First-principles data

glassy tantalum bismuth oxide (Ta0.59Bi0.41O2.09); r2SCAN+rVV10 (remark: a learned potential made the glass); electronic dielectric constant 4.77; static dielectric constant 27.0